We ran r2SCAN on tetragonal Nb-Co compound Nb5Co3 (P4/mmm, tetragonal) (remark: the magnetic order is undecided) and found that its magnetic moment is 5.41 μB/formula unit.
We ran HSE06 on tetragonal manganese zinc copper telluride MnZnCu2Te4 (P-42m, tetragonal) (remark: not the ground state) and found that its magnetic moment is 0.00 μB per formula unit.